Calculated properties

Task: estimate the r2SCAN meta-GGA result for SmRhIn2 (Cmcm) (remark: 4f moments left out).
Answer: total magnetic moment 0.00 μB per formula unit

Task: estimate the r2SCAN+rVV10 result for BaInAlTe₄ (P4/nbm, no. 125).
Answer: total magnetic moment 0.00 μB per formula unit

Q: What does SCAN give for Cs2ReCl6 (Fm-3m) (remark: other calculations of this phase find no net moment)?
A: The total magnetic moment is 3.00 μB per formula unit.

Q: What does DFT (PBEsol) give for Ga₂SnSiS₆ (P1, no. 1)?
A: The total magnetic moment is 0.00 μB per formula unit.

Q: What does HSE06 hybrid DFT give for SrF2 (P42/mnm)?
A: The total magnetic moment is 0.00 μB per formula unit.

Task: estimate the HSE06+D3 result for 3R-GaSe.
Answer: total magnetic moment 0.00 μB per formula unit

Task: estimate the r2SCAN+rVV10 result for TiVAt₆ (P-31m, no. 162).
Answer: total magnetic moment 0.00 μB per formula unit

Q: What does r2SCAN meta-GGA give for EuNi₂As₂ (P4/nmm, no. 129)?
A: The total magnetic moment is 0.00 μB per formula unit.

Task: estimate the r2SCAN meta-GGA result for NaLi₅Sn₂ (R-3m, no. 166).
Answer: total magnetic moment 0.00 μB per formula unit

Q: What does DFT (PBEsol) give for Gd₂MnIr₄As₃ (P-4m2, no. 115) (remark: another spin order may be lower)?
A: The total magnetic moment is 15.92 μB per formula unit.

Task: estimate the r2SCAN meta-GGA result for LuWO4Cl (P-1).
Answer: total magnetic moment 0.00 μB per formula unit

Task: estimate the DFT (PBEsol) result for Fe2InB2 (Cmmm).
Answer: total magnetic moment 0.00 μB per formula unit

Q: What does r2SCAN meta-GGA give for La₂Y₃TaWO₁₂ (C2, no. 5)?
A: The total magnetic moment is 0.00 μB per formula unit.

Task: estimate the r2SCAN meta-GGA result for K₃SnOF₅ (P2₁, no. 4).
Answer: total magnetic moment 0.00 μB per formula unit

Task: estimate the DFT (PBEsol) result for InTi₃Ag₂ (P4/mmm, no. 123) (remark: doubtful; another spin order may be lower).
Answer: total magnetic moment 1.03 μB per formula unit

Q: What does PBEsol+U give for TiHf2NbO8 (C2/m) (remark: another spin order may be lower)?
A: The total magnetic moment is 1.00 μB per formula unit.

Task: estimate the r2SCAN meta-GGA result for AcNi2 (P6/mmm).
Answer: total magnetic moment 0.00 μB per formula unit

Q: What does r2SCAN meta-GGA give for Ba₃InN₃ (P6₃/m, no. 176)?
A: The total magnetic moment is 0.00 μB per formula unit.

Task: estimate the r2SCAN meta-GGA result for NiPd₆In (P4/mmm, no. 123).
Answer: total magnetic moment 1.90 μB per formula unit

Q: What does r2SCAN+rVV10 give for AgNb₂Te₄ (Pm, no. 6)?
A: The total magnetic moment is 0.00 μB per formula unit.

Task: estimate the r2SCAN+U result for Mg2FeTaO6 (R3).
Answer: total magnetic moment 0.00 μB per formula unit

Task: estimate the r2SCAN+U result for FeCr₂O₆ (P4₂/mnm, no. 136).
Answer: total magnetic moment 2.00 μB per formula unit

Q: What does r2SCAN meta-GGA give for NaCu₃Pt₄O₁₂ (Im-3, no. 204) (remark: the magnetic order is undecided)?
A: The total magnetic moment is 0.00 μB per formula unit.

Task: estimate the r2SCAN meta-GGA result for ReOsB3 (P63mc).
Answer: total magnetic moment 0.00 μB per formula unit

Task: estimate the r2SCAN meta-GGA result for AlGeTaO6 (Pbcn).
Answer: total magnetic moment 0.00 μB per formula unit

Q: What does rev-vdW-DF2 give for CdI2-type GeI₂ (P-3m1, no. 164)?
A: The total magnetic moment is 0.00 μB per formula unit.

Task: estimate the HSE06 hybrid DFT result for Cr₂SbTe₆ (P-31m, no. 162) (remark: other calculations of this phase find no net moment).
Answer: total magnetic moment 4.64 μB per formula unit

Q: What does r2SCAN meta-GGA give for RhPb₂ (I4/mcm, no. 140)?
A: The total magnetic moment is 0.00 μB per formula unit.

Task: estimate the r2SCAN meta-GGA result for Nb₈Si (P4/mmm, no. 123).
Answer: total magnetic moment 0.00 μB per formula unit

Task: estimate the r2SCAN meta-GGA result for double perovskite LiSm₂OsO₆ (remark: 4f moments left out).
Answer: total magnetic moment 0.00 μB per formula unit

Task: estimate the DFT (PBE) result for Cs₂NiPdF₆ (Fm-3m, no. 225).
Answer: total magnetic moment 0.00 μB per formula unit

Task: estimate the DFT (PBE) result for RhPtGa₂ (Fm-3m, no. 225).
Answer: total magnetic moment 0.00 μB per formula unit